DFT results

YAl2 in P6/mmm by DFT-r2SCAN -> lowest optical phonon at the zone centre (negative if imaginary) 166.3 cm⁻¹
Mg2Cd5STe6 in #160, (0001) plane strained biaxially by +2.4% by DFT-PBEsol -> lowest optical phonon at the zone centre (negative if imaginary) 17.12 cm⁻¹
In2AlNAs2 in #156 by DFT (LDA) -> lowest optical phonon at the zone centre (negative if imaginary) 38.09 cm⁻¹
1T-SnSe2 in #164, sheared by +3.38% between the [11-20] and [0001] axes by r2SCAN+D3(BJ) -> lowest optical phonon at the zone centre (negative if imaginary) 121.4 cm⁻¹